r2SCAN run on Y3CoNi2Al3 (P-62m) finished: conventional cell volume = 161.7 Å³, number of atoms in the cell = 9, volume per atom = 17.97 Å³
rigid-ion Morse (force field) run on ScAlO3 (R3) finished: conventional cell volume (hexagonal axes) = 606.3 Å³, number of atoms in the cell = 60